We ran PBE linear response, mean field on MnNi<sub>6</sub>AlH (F-43m) (transition: Curie) and found that its mean-field Curie temperature from linear-response theory is 542 K.